crystal  space group  theory  result
LaNd2SnO  P4/mmm  HSE  cell volume V 123.7 Å³; number of formula units Z 1; volume per atom 24.73 Å³
MoFeCa<sub>2</sub>O<sub>6</sub>  P-1  r²SCAN+U  cell volume V (Z = 2) 232.6 Å³; volume per atom 11.63 Å³
Hf2ZrIrN  Cmcm  r²SCAN  cell volume V 329.6 Å³; number of atoms in the cell 20
NiMgO<sub>2</sub>  Fd-3m  GGA-PBE  cell volume V (64 atoms) 607.2 Å³
Al<sub>3</sub>W<sub>4</sub>Ti<sub>2</sub>C<sub>3</sub>  C2/c  r²SCAN  cell volume V 635.5 Å³; number of formula units Z 4
Ta<sub>5</sub>TiC<sub>4</sub>  C2/m  r²SCAN  cell volume V (20 atoms) 252.8 Å³; volume per atom 12.64 Å³
NiFeZrSi<sub>2</sub>  I-4m2  r²SCAN+rVV10  cell volume V (Z = 2) 133.9 Å³
YPdAs  Pnma  r²SCAN+rVV10  cell volume V (Z = 4) 228.0 Å³; volume per atom 19.00 Å³
NaGd2BS5  I4/mcm  GGA-PBE  cell volume V (Z = 4) 722.5 Å³
Zr5MoN6  P-6m2  MS-PBEl  cell volume V 140.6 Å³; number of atoms in the cell 12
CrTeBr  P3m1  r²SCAN+rVV10  cell volume V 79.77 Å³; number of formula units Z 1
V6IrNi  Pm-3  OFR2  cell volume V 102.9 Å³; number of atoms in the cell 8
Sn3Si5  P3m1  GGA-PBEsol  cell volume V (8 atoms) 198.3 Å³
Zr<sub>4</sub>Hf<sub>2</sub>B<sub>3</sub>C  C2  WC  cell volume V (20 atoms) 322.9 Å³
NiYSi<sub>3</sub>  Cmmm  BEEF-vdW  cell volume V 327.8 Å³; number of atoms in the cell 20
NbTaSc<sub>2</sub>O<sub>8</sub>  Immm  MACE-MPA-0 (machine-learned potential)  cell volume V 293.7 Å³; number of formula units Z 2
La2CuO4  Cmce  PET-OMat-S (machine-learned potential)  cell volume V (28 atoms) 390.3 Å³; volume per atom 13.94 Å³
YCuTe2  P3m1  r²SCAN  cell volume V 112.8 Å³; number of atoms in the cell 4; volume per atom 28.20 Å³
Tl<sub>3</sub>AsSe<sub>3</sub> (thallium arsenic selenide)  R3m  GGA-PBEsol  cell volume V (hexagonal axes, 21 atoms) 584.4 Å³
HfAu<sub>2</sub>S<sub>3</sub>  P-1  r²SCAN+rVV10  cell volume V 1548 Å³; number of formula units Z 12; volume per atom 21.50 Å³
PdZrGe  P-62m  r²SCAN  cell volume V 154.9 Å³; number of atoms in the cell 9; volume per atom 17.21 Å³
CsIF<sub>2</sub>  R-3m  PBE+D3(BJ)  cell volume V (hexagonal axes) 333.5 Å³; number of atoms in the cell 12
Al<sub>3</sub>Sb<sub>2</sub>As  I-4m2  LDA  cell volume V 315.6 Å³; number of atoms in the cell 12
SrMg6Zn3  P21/m  r²SCAN+rVV10  cell volume V 440.0 Å³; number of formula units Z 2; volume per atom 22.00 Å³